DFT results

crystal & symmetry & system & theory & remark & result \\
\hline
Cu$_5$Al$_4$ & No. 139 & - & MACE-MPA-0 (machine-learned potential) & - & average volume per atom 13.3 Å^3/atom \\
(110)-oriented Zr$_4$ZnIn surface & No. 12 & 14.5 Å film & HSE06 hybrid DFT & doubtful: it includes the strain energy of another functional's geometry & γ$_{surf}$ 1.57 J m⁻² \\